[r²SCAN+rVV10] rock-salt ScAs [Fm-3m, no. 225]: formation energy from the elements = -1.61 eV atom⁻¹; vs experiment: formation enthalpy = -268 kJ/mol (298 K)
[r²SCAN+rVV10] PuY2Rb3Se6 [C2/m, no. 12]: formation energy from the elements = -1.97 eV atom⁻¹
[r²SCAN] Ba7H12F2 [P-6, no. 174]: formation energy from the elements = -1.09 eV atom⁻¹
[r²SCAN] CaO2Br [C2/m, no. 12]: formation energy from the elements = -1.60 eV atom⁻¹